orthorhombic La₃Zn₃Sn₂ (space group Cmcm) | DFT-r2SCAN | La 5d contribution to N(EF) in states per eV per La atom 1.14 | La 4f contribution to N(EF) in states per eV per La atom 0.062 | Zn 3d contribution to N(EF) in states per eV per Zn atom 0.010 | Sn 5s contribution to N(EF) in states per eV per Sn atom 0.010 | Sn 5p contribution to N(EF) in states per eV per Sn atom 0.14
rhombohedral BaRhCu₂ (space group R3m), v_Ba×, pure-element reservoirs, 32-atom supercell | DFT-HSE06 (remark: doubtful: it includes the strain energy of another functional's geometry) | defect formation energy 2.8 eV
TiRh (space group P4/mmm) | DFT-r2SCAN (remark: has imaginary modes; without LO-TO splitting) | highest Γ-point phonon frequency 198 cm⁻¹
(010)-oriented orthorhombic caesium tribromide surface (space group Pnma), 13.1 Å thick film | DFT-HSE06 | E_vac − E_CBM 3.4 eV
monoclinic GeS₃ (space group C2/m) | r2SCAN+rVV10 | ρ_calc 2.72 g/cm3 | energy relative to the most stable decomposition products 30 meV/atom | cohesive energy 3.59 eV per atom; vs lab value: GeS3 (amorphous): density 2.5 g/cm³
orthorhombic Mg₂AsN₃ (space group Cmc2₁), Li_Mg | r2SCAN with HSE06 band edges (remark: further charges may be stable) | number of unpaired electrons (q = 0) 1 | number of unpaired electrons (q = -1) 0.00
cubic Cu₁₃MnGe₃S₁₆ (space group P-43n) | DFT-r2SCAN | closest Mn–S contact distance 2.24 angstrom | closest Ge–S contact distance 2.25 angstrom | closest Cu–S contact distance 2.27 angstrom
orthorhombic ScCuGa₂ (space group Cmcm) | DFT-r2SCAN | real permittivity ε′ at 633 nm 0.25 | imaginary dielectric function ε2(633 nm) 19
monoclinic Cs₃Tm₂BiSe₆ (space group C2/m) | r2SCAN+rVV10 | bismuth electric field gradient (Vzz) -7.26 ×10²¹ V/m² | EFG asymmetry parameter η at the Bi site 0.07 | Bi quadrupolar coupling magnitude 74.1 MHz | highest-frequency Bi NQR line 12.3 MHz
trigonal SrAs₂O₆ (space group P-31m), Li_Sr | r2SCAN with HSE06 band edges | emission linewidth at 300 K for electron capture by the 0 charge state 0.75 eV
tetragonal Sc₃FeAu₂ (space group P4/mmm) | DFT-r2SCAN | worst-axis ρ0λ 53.5 ×10⁻¹⁶ Ω m²
monoclinic ordered AgSe₀.₅S₀.₅ (space group Cm) | DFT-r2SCAN | worst-axis ρ0λ 52.6 ×10⁻¹⁶ Ω m²
SrTl2P2 (space group P63/mmc) | optPBE-vdW | lowest ω_opt(Γ) (< 0 if imaginary) 17.68 cm⁻¹
trigonal SrCd₂N₂ (space group P-3m1) | HSEsol | average volume per atom 16 Å3/atom
indium gallium zinc oxide, v_O× (on the site with bonds of Ga 1.89, Ga 1.89, Zn 2.00, Zn 2.34 Å), ordered crystalline, charge state 0 | RPA+ on HSE06's orbitals (remark: this method missed its lab check) | formation energy relative to ½ O₂(g) 4.91 eV
orthorhombic Li₂Pt₂Ga (space group Immm) | DFT-PBEsol | formation energy -0.5 eV per atom
orthorhombic CaZr₂Ir₂ (space group Fmmm) | DFT-HSE06 | calculated energy band gap 0.0 eV
triclinic C₉H₄Cl₃IO (space group P-1), P = 3 GPa | r2SCAN+D3(BJ) (remark: doubtful) | electron band mass 1.90 m_0
hexagonal Ag₂Bi₂Al₂S₃Cl₈ (space group P-62c) | r2SCAN+rVV10 | Ag RMS displacement per axis at 298 K 0.184 angstrom | Bi RMS displacement per axis at 298 K 0.145 angstrom | Al RMS displacement per axis at 298 K 0.145 angstrom | S RMS displacement per axis at 298 K 0.141 angstrom | Cl RMS displacement per axis at 298 K 0.191 angstrom
orthorhombic Al₅O₃N₃ (space group Pmm2), electrons as charge carriers | r2SCAN with spin–orbit coupling | maximum PF/τ at 600 K with a Seebeck coefficient of at least 100 μV/K in magnitude 17 ×10¹⁰ W/(m K² s) | maximum PF/τ at 900 K with a Seebeck coefficient of at least 100 μV/K in magnitude 36 ×10¹⁰ W/(m K² s)
orthorhombic RaGeN₂ (space group Cmce) | DFT-r2SCAN | me* along b 0.21 m_0 | electron effective mass me* along the a direction 0.26 m_0 | electron effective mass along c 0.31 m_0
monoclinic SnIrSe (space group P2₁/c) | DFT-r2SCAN | effective LO phonon energy ħω_LO 24 meV
ordered Hf₀.₅Zr₀.₅O₂ (space group P-4m2), holes in the valence band | r2SCAN with spin–orbit coupling | thermopower S with 1e+18 carriers/cm³ at 300 K 780 μV K⁻¹ | thermopower S with 1e+19 carriers/cm³ at 300 K 581 μV K⁻¹ | thermopower S with 1e+20 carriers/cm³ at 300 K 384 μV K⁻¹ | thermopower S with 1e+21 carriers/cm³ at 300 K 197 μV K⁻¹
orthorhombic RbCeCdS₃ (space group Cmcm) | r2SCAN+rVV10 | electron band mass 21.00 m_0